crystal & symmetry & case & theory & result \\
\hline
orthorhombic intermetallic ZrNiAl$_{2}$ & Cmcm & - & r2SCAN & ħω_p 3.42 eV; r.m.s. Fermi speed 4.42 ×10⁵ m/s; resistivity–mean free path product (ρλ) 19.6 ×10⁻¹⁶ Ω m²; minimum plasma frequency 3.19 eV; maximum plasma frequency 3.80 eV; ρ × λ (best axis) 16.3 ×10⁻¹⁶ Ω m² \\
CuPt-ordered In$_{2}$AsP & R3m & - & HSE06 & calculated direct band gap 0.83 eV; calculated band-gap energy (incl. SOC) 0.75 eV \\
SrPtZn & P63/mmc & - & SevenNet-l3i5 (machine-learned potential) & softest optical mode frequency at q = 0 (negative if unstable) 49.24 cm^-1 \\
triclinic AlIn$_{3}$P$_{2}$AsSb & P1 & uniaxial strain ∥ [010]: +2%, transverse dimensions constant & SCAN & calculated minimum vertical band gap 0.633 eV \\
hexagonal zirconium aluminum antimonide (Zr$_{10}$Al$_{3}$Sb$_{3}$) & P$\bar{6}$2m & - & r2SCAN & ρλ along the worst axis 35.3 ×10⁻¹⁶ Ω m² \\
C14H18N4O3 & P-1 & - & r2SCAN+rVV10 & number of 2p electrons per carbon atom in filled states 2.6; occupied C 2p band centre relative to the VBM -5.56 eV; number of 1s electrons per hydrogen atom in filled states 0.6; occupied H 1s band centre relative to the VBM -5.98 eV; number of 2p electrons per oxygen atom in filled states 4.2; occupied O 2p band centre relative to the VBM -4.79 eV \\
monoclinic Ge$_{2}$SbSe$_{3}$ & P2$_{1}$/m & - & r2SCAN+rVV10 & Im ε$_{inter}$ at ħω = 0.5 eV 7.7; Im ε$_{inter}$ at ħω = 0.75 eV 8.3; Im ε$_{inter}$ at ħω = 1 eV 9.8; Im ε$_{inter}$ at ħω = 1.25 eV 5.9; Im ε$_{inter}$ at ħω = 1.5 eV 8.4; Im ε$_{inter}$ at ħω = 2 eV 9.3 \\
Sr6Sb2PS & P21/c & - & r2SCAN+rVV10 & density of states at the Fermi energy including spin-orbit interaction 0.23 per eV per atom \\
tetragonal cesium barium chromium fluoride (CsBa$_{2}$Cr$_{2}$F$_{11}$) & I4/mmm & (103) slab, terminated by a half layer of F over 2 F, from the bulk band edges & HSE06 & surface electron affinity (EA) 1.8 eV \\
tetragonal Sr$_{5}$OS$_{4}$ & I4 & - & r2SCAN+rVV10 & shear elastic modulus 36.6 GPa; Young's modulus of elasticity 89.7 GPa; Poisson ratio 0.23; crystallographic density D$_{x}$ 3.82 g/cc; bulk modulus 54.6 GPa; universal anisotropy index A^U 0.35 \\
hexagonal intermetallic ZnTi & P$\bar{6}$m2 & - & optB88-vdW & volume per atom 16 Å^3/atom \\
PdSi4P4 & P1 & at 600 K & r2SCAN & lattice thermal conductivity κ$_{L}$ of an individual 100 nm crystallite along the a axis 3.0 W m-1 K-1; grain-interior phonon thermal conductivity parallel to b at 100 nm grain size 3.1 W m-1 K-1; single-grain lattice thermal conductivity κ$_{l}$ (c axis, 100 nm grain) 3.6 W m-1 K-1 \\